First-principles data

Formula & Symmetry & Functional & Volume-specific absorption cross-section σ_abs/V of a small sphere in H₂O (400–700 nm) [μm²/μm³] & Volume-specific absorption cross-section σ_abs/V of a small sphere in H₂O (700–1350 nm) [μm²/μm³] \\
\hline
SrLaBi & I4/mmm & r²SCAN+rVV10 & 13 & 9.6 \\